DFT results

| Compound | Symmetry | Theory | Result |
|---|---|---|---|
| tapiolite iron(II) tantalate | - | r2SCAN+U+rVV10 | unit-cell volume 207.7 Å³; number of formula units Z 2 |
| pyrite-type NiS2 | Pa-3 | DFT-PBEsol | unit-cell volume (12 atoms) 168.3 Å³; volume per atom 14.03 Å³ |
| cubic sodium arsenide | No. 221 | DFT (r2SCAN) | unit-cell volume 176.9 Å³; number of atoms in the cell 4 |
| BaCa2SrTaNbO9 | P3m1 | AM05 | unit-cell volume (15 atoms) 234.1 Å³ |
| trigonal In2AlN3 | No. 156 | DFT-PBE | unit-cell volume (Z = 2) 169.8 Å³; volume per atom 14.15 Å³ |
| orthorhombic Y3SbSe2 | No. 71 | MACE-MPA-0 (machine-learned potential) | unit-cell volume (Z = 2) 311.6 Å³ |
| Na2MgSnS4 | I-42m | hybrid DFT (HSE06) | unit-cell volume (16 atoms) 351.0 Å³ |
| rhombohedral GeSi3 | No. 160 | DFT (LDA) | unit-cell volume (hexagonal axes) 240.8 Å³; number of formula units Z 3 |
| cubic Mg3Ag2Te4 | No. 215 | LAK | unit-cell volume 293.0 Å³; number of formula units Z 1 |
| NiAs-type palladium antimonide | - | PET-OMat-S (machine-learned potential) | unit-cell volume (Z = 2) 84.27 Å³; volume per atom 21.07 Å³ |
| trigonal KBa2BiI2 | No. 164 | r2SCANh | unit-cell volume 279.6 Å³; number of formula units Z 1; volume per atom 46.60 Å³ |
| monoclinic NiPt | No. 12 | DFT-PBE | unit-cell volume (Z = 2) 53.58 Å³ |
| orthorhombic TiNb6C2N5 | No. 44 | DFT-PBEsol | unit-cell volume 293.9 Å³; number of atoms in the cell 28 |
| Pb2ZrSnO6 | Cm | DFT-PBEsol | unit-cell volume 282.5 Å³; number of atoms in the cell 20 |
| tetragonal Sr8Rh3RuO16 | No. 82 | DFT (r2SCAN) | unit-cell volume 767.8 Å³; number of formula units Z 2; volume per atom 13.71 Å³ |
| tetragonal CaTl2Bi2 | No. 139 | DFT-PBEsol | unit-cell volume (10 atoms) 321.9 Å³ |
| tetragonal WPd4 | No. 87 | DFT (r2SCAN) | unit-cell volume 148.0 Å³; number of atoms in the cell 10 |
| monoclinic ZnC4N2H14Br4 | No. 14 | r2SCAN+D4 | unit-cell volume (Z = 2) 563.0 Å³; volume per atom 11.26 Å³ |
| orthorhombic CrNi2Ru | No. 59 | DFT (r2SCAN) | unit-cell volume (8 atoms) 94.16 Å³ |
| TiW | Imma | hybrid DFT (HSE06) | unit-cell volume (Z = 4) 129.1 Å³ |
| hexagonal Os2B3 | No. 194 | DFT (r2SCAN) | unit-cell volume 95.60 Å³; number of atoms in the cell 10 |
| orthorhombic KInSb4 | No. 43 | r2SCAN+rVV10 | unit-cell volume 1622 Å³; number of formula units Z 8; volume per atom 33.79 Å³ |
| trigonal Na2U(PO4)2 | No. 147 | r2SCAN+U | unit-cell volume 192.9 Å³; number of formula units Z 1 |
| bcc antimony | - | DFT (r2SCAN) | unit-cell volume 53.72 Å³; number of atoms in the cell 2; volume per atom 26.86 Å³ |
| monoclinic Rb2TeBrCl5 | No. 8 | DFT-PBEsol | unit-cell volume 553.3 Å³; number of atoms in the cell 18; volume per atom 30.74 Å³ |
| alpha-tellurium dioxide | - | DFT-PBEsol | unit-cell volume 174.8 Å³; number of atoms in the cell 12 |
| 1T-HfS2 | P-3m1 | PBE+D3(BJ) | unit-cell volume (Z = 1) 64.58 Å³; volume per atom 21.53 Å³ |
| CuO | P42/mmc | DFT (r2SCAN) | unit-cell volume (4 atoms) 43.15 Å³ |
| monoclinic YAl3Te6 | No. 10 | r2SCAN+rVV10 | unit-cell volume (20 atoms) 662.6 Å³ |
| tetragonal Mn2Al3 | No. 139 | DFT-PBEsol | unit-cell volume 127.3 Å³; number of atoms in the cell 10 |
| WNb2 | P-3m1 | DFT (r2SCAN) | unit-cell volume (3 atoms) 51.42 Å³ |
| h-yttrium indium oxide | - | DFT (r2SCAN) | unit-cell volume 420.3 Å³; number of formula units Z 6 |